First-principles data

crystal; space group; case; theory; absolute reflectance anisotropy between polarizations at 555 nm [points]
trigonal Cu15Zn8GeS24; P3m1, #156; wavelength: 555, thickness: 200; r2SCAN; 1